At the vdW-DF3-opt2 level, spinel ZnCr2S4 in Fd-3m shows a unit-cell volume of 980.0 Å³ and a number of atoms in the cell of 56.